r2SCAN run on FeNi12Rh5 in #65 finished: field gradient Vzz (Fe) = 3.29 ×10²¹ V/m², field gradient's asymmetry (Fe) = 0.00
r2SCAN+rVV10 run on CsCaPS4 in #11 finished: field gradient Vzz (Cs) = 6.79 ×10²¹ V/m², field gradient's asymmetry (Cs) = 0.32, quadrupole coupling size (Cs) = 0.563 MHz, highest NQR line (Cs) = 0.119 MHz, field gradient Vzz (Ca) = 1.63 ×10²¹ V/m², field gradient's asymmetry (Ca) = 0.86
r2SCAN run on Cs2Na(CO3)2 in #166 finished: field gradient Vzz (Cs) = 8.64 ×10²¹ V/m², field gradient's asymmetry (Cs) = 0.00, quadrupole coupling size (Cs) = 0.716 MHz, highest NQR line (Cs) = 0.153 MHz, field gradient Vzz (Na) = 0.89 ×10²¹ V/m², field gradient's asymmetry (Na) = 0.00
r2SCAN run on Ta3W in #10 finished: field gradient Vzz (W) = -2.70 ×10²¹ V/m², field gradient's asymmetry (W) = 0.17
r2SCAN+rVV10 run on Rb2SrGeCl6 in #14 finished: field gradient Vzz (Rb) = -1.62 ×10²¹ V/m², field gradient's asymmetry (Rb) = 0.33, quadrupole coupling size (Rb) = 5.24 MHz, highest NQR line (Rb) = 2.67 MHz, field gradient Vzz (Sr) = 0.58 ×10²¹ V/m², field gradient's asymmetry (Sr) = 0.48
r2SCAN run on Tm2S3 in #206 finished: field gradient Vzz (S) = -1.43 ×10²¹ V/m², field gradient's asymmetry (S) = 0.78, quadrupole coupling size (S) = 2.40 MHz, highest NQR line (S) = 1.32 MHz
r2SCAN run on HfWCr4 in #216 finished: field gradient Vzz (Hf) = 0.00 ×10²¹ V/m², field gradient Vzz (W) = 0.00 ×10²¹ V/m², field gradient Vzz (Cr) = -2.28 ×10²¹ V/m², field gradient's asymmetry (Cr) = 0.00, quadrupole coupling size (Cr) = 8.27 MHz, highest NQR line (Cr) = 4.14 MHz
r2SCAN run on Zr2GaSb3 in P-4m2 finished: field gradient Vzz (Zr) = 1.32 ×10²¹ V/m², field gradient's asymmetry (Zr) = 0.07, quadrupole coupling size (Zr) = 5.62 MHz, highest NQR line (Zr) = 1.68 MHz, field gradient Vzz (Ga) = -10.9 ×10²¹ V/m², field gradient's asymmetry (Ga) = 0.00
r2SCAN run on Ti3Ni2Ir2 in #12 finished: field gradient Vzz (Ni) = -1.44 ×10²¹ V/m², field gradient's asymmetry (Ni) = 0.36, quadrupole coupling size (Ni) = 5.65 MHz, highest NQR line (Ni) = 2.89 MHz
r2SCAN run on Sc3AgC in #167 finished: field gradient Vzz (Sc) = -9.67 ×10²¹ V/m², field gradient's asymmetry (Sc) = 0.03, quadrupole coupling size (Sc) = 51.5 MHz, highest NQR line (Sc) = 11.0 MHz, field gradient Vzz (Ag) = -6.39 ×10²¹ V/m², field gradient's asymmetry (Ag) = 0.00
r2SCAN+rVV10 run on NH4Gd(C2O4)2·H2O in P2/c finished: field gradient Vzz (N) = 0.20 ×10²¹ V/m², field gradient's asymmetry (N) = 0.11, quadrupole coupling size (N) = 0.099 MHz, highest NQR line (N) = 0.077 MHz, field gradient Vzz (Gd) = -3.92 ×10²¹ V/m², field gradient's asymmetry (Gd) = 0.59
r2SCAN run on Y2Co3NiGe4 in #115 finished: field gradient Vzz (Y) = 2.42 ×10²¹ V/m², field gradient's asymmetry (Y) = 0.22, field gradient Vzz (Ni) = -0.87 ×10²¹ V/m², field gradient's asymmetry (Ni) = 0.00, quadrupole coupling size (Ni) = 3.40 MHz, highest NQR line (Ni) = 1.70 MHz
r2SCAN run on Ti6ZnAl3 in #11 finished: field gradient Vzz (Zn) = 1.74 ×10²¹ V/m², field gradient's asymmetry (Zn) = 0.69, quadrupole coupling size (Zn) = 5.12 MHz, highest NQR line (Zn) = 1.43 MHz
r2SCAN run on GdZnSn2 in P4/nmm finished: field gradient Vzz (Gd) = 1.71 ×10²¹ V/m², field gradient's asymmetry (Gd) = 0.01, quadrupole coupling size (Gd) = 52.4 MHz, highest NQR line (Gd) = 26.2 MHz, field gradient Vzz (Zn) = -1.65 ×10²¹ V/m², field gradient's asymmetry (Zn) = 0.02
r2SCAN run on Ba3Sr3ZnIn2 in #189 finished: field gradient Vzz (Ba) = 3.76 ×10²¹ V/m², field gradient's asymmetry (Ba) = 0.20, quadrupole coupling size (Ba) = 21.4 MHz, highest NQR line (Ba) = 10.8 MHz, field gradient Vzz (Sr) = 6.36 ×10²¹ V/m², field gradient's asymmetry (Sr) = 0.09
r2SCAN+U run on AgCo2GaF8 in #12 finished: field gradient Vzz (Ga) = 3.41 ×10²¹ V/m², field gradient's asymmetry (Ga) = 0.75, quadrupole coupling size (Ga) = 14.1 MHz, highest NQR line (Ga) = 7.69 MHz